Compound; Symmetry; Theory; Plasma energy ħω_p [eV]; vF,rms [×10⁵ m/s]; ρ0λ product [×10⁻¹⁶ Ω m²]; Smallest principal plasma frequency [eV]; Maximum Drude plasma frequency [eV]; Figure of merit ρλ along the optimal transport axis [×10⁻¹⁶ Ω m²]
Al1 Bi1 Ga1; P1̄, no. 2; DFT (r2SCAN); 6.33; 9.80; 13.2; 4.89; 7.93; 9.04